Calculated properties

At the r2SCAN+rVV10 level, tetragonal MgF2(101)/rhombohedral MgB9N(0001) shows a work of separation of 0.806 J/m², a shortest distance across the interface of 1.94 Å and an interface dipole Δ of 0.0291 eV.